rVV10 predicts that triclinic Hf4NbSe6Te6W (P1, triclinic) has a unit cell volume of 494.7 Å³ and a number of atoms in the cell of 18.
DFT (PBE) predicts that NaCl-type HNa has a unit cell volume of 113.0 Å³ and a number of formula units Z of 4.
hybrid DFT (HSE06) gives monoclinic Cl2HNa (C2/m, monoclinic) a unit cell volume of 188.5 Å³, a number of atoms in the cell of 8 and a volume per atom of 23.56 Å³.
MACE-MPA-0 (machine-learned potential) predicts that trigonal C4MoSi2Zr (P3m1, trigonal) (remark: doubtful: it relaxed to a cell whose proportions differ from the given one's by over 8%) has a unit cell volume (8 atoms) of 98.81 Å³.